Computed values

GGA-PBE gives Ba₂CoWO₆ in Fm3̄m, No. 225 a unit cell volume of 542.0 Å³ and a number of formula units Z of 4.

r²SCAN predicts that MgZrPt6 in P4/mmm has a unit cell volume (Z = 1) of 125.5 Å³ and a volume per atom of 15.69 Å³.

r²SCAN gives SmAu₂Si₂ in I4/mmm, No. 139 a unit cell volume (Z = 2) of 187.0 Å³.

r²SCAN predicts that RbInMo₂O₈ in P3̄m1, No. 164 has a unit cell volume (12 atoms) of 225.4 Å³.

GGA-PBE predicts that In₇GeIrO₈ in F4̄3m, No. 216 has a unit cell volume (Z = 4) of 1091 Å³ and a volume per atom of 16.05 Å³.

LDA gives NiSi₂ in Fm3̄m, No. 225 a unit cell volume (12 atoms) of 154.2 Å³.

vdW-DF-cx predicts that YHBrI in P6₃mc, No. 186 has a unit cell volume of 190.7 Å³ and a number of atoms in the cell of 8.

LDA predicts that Ge2Bi2Te5 in R3m has a unit cell volume (hexagonal axes, Z = 3) of 805.5 Å³.

WC gives Sr₂Zn₃Al₅ in P4̄m2, No. 115 a unit cell volume of 206.3 Å³ and a number of formula units Z of 1.

LDA gives Ba2SrB2O6 in R-3m a unit cell volume (hexagonal axes, 33 atoms) of 471.6 Å³.

GGA-PBE gives Li₂TcO₃ in C2/m, No. 12 a unit cell volume of 217.0 Å³ and a number of formula units Z of 4.

GGA-PBEsol predicts that Pb₂ZrSnO₆ in Pmm2, No. 25 has a unit cell volume (10 atoms) of 140.8 Å³.

revPBE+D3 predicts that ordered Cd₀.₅Hg₀.₅Se in R3m, No. 160 has a unit cell volume (hexagonal axes) of 352.2 Å³, a number of atoms in the cell of 12 and a volume per atom of 29.35 Å³.

rVV10 predicts that C₃H₉ClSi in P2₁/m, No. 11 has a unit cell volume (28 atoms) of 298.1 Å³.

PET-OMAD-S (machine-learned potential) predicts that HgGaAlSeTe₃ in P1, No. 1 has a unit cell volume of 210.0 Å³ and a number of atoms in the cell of 7.

r²SCAN predicts that ordered Ba₀.₅Ca₀.₅RhH₃ in P4/mmm, No. 123 has a unit cell volume of 107.7 Å³, a number of atoms in the cell of 10 and a volume per atom of 10.77 Å³.

HSE gives CaO₃ in Aea2, No. 41 a unit cell volume of 196.6 Å³, a number of atoms in the cell of 16 and a volume per atom of 12.29 Å³.

r²SCAN predicts that TbRhSi₃ in I4mm, No. 107 has a unit cell volume (10 atoms) of 168.6 Å³.

GGA-PBEsol gives Sc₂WCoOs₄B₂ in P4/mbm, No. 127 a unit cell volume (20 atoms) of 259.0 Å³.

r²SCAN predicts that ε-Cu₃Sn in Cmcm, No. 63 has a unit cell volume of 1123 Å³ and a number of atoms in the cell of 80.

r²SCAN gives Th₅Ge₃B in P6₃/mcm, No. 193 a unit cell volume (Z = 2) of 456.7 Å³ and a volume per atom of 25.37 Å³.

MACE-MPA-0 (machine-learned potential) predicts that tetragonal LiYO2 in I41/amd has a unit cell volume (16 atoms) of 208.2 Å³.

SevenNet-l3i5 (machine-learned potential) gives V8Ir in I4/mmm a unit cell volume (Z = 2) of 249.2 Å³.

r²SCAN predicts that Mo2SnC in R3m has a unit cell volume (hexagonal axes) of 176.9 Å³ and a number of atoms in the cell of 12.

TM gives L21 MnCu₂Al a unit cell volume (16 atoms) of 199.2 Å³ and a volume per atom of 12.45 Å³.

GGA-PBE predicts that CsNb(PO₄)₂ in C2/m, No. 12 has a unit cell volume (Z = 2) of 429.4 Å³ and a volume per atom of 17.89 Å³.

MS-B86bl predicts that orthorhombic Ba₂In₂O₅ has a unit cell volume (Z = 4) of 630.8 Å³.

PET-OMat-S (machine-learned potential) predicts that ordered Zr₀.₅Ti₀.₅Si in Pmmm, No. 47 has a unit cell volume (4 atoms) of 65.93 Å³.

r²SCAN gives Ac₃Ag₃As₄ in I4̄3d, No. 220 a unit cell volume (Z = 4) of 1023 Å³.

PET-OMAD-S (machine-learned potential) gives ZnTiO₃ in I4/mcm, No. 140 a unit cell volume of 206.3 Å³ and a number of atoms in the cell of 20.

HSE gives Pb3MoO6 in Pnma a unit cell volume (Z = 4) of 768.4 Å³ and a volume per atom of 19.21 Å³.

optPBE-vdW gives Ge₃Bi₂Te₆ in R3m, No. 160 a unit cell volume (hexagonal axes, Z = 3) of 1071 Å³.